First-principles data

Q: What does r2SCAN+D3(BJ) give for MgIn2S4 (P63mc) (-0.5% uniaxial strain along [1-100])?
A: The strain averaged over the two transverse directions is 0.202 %.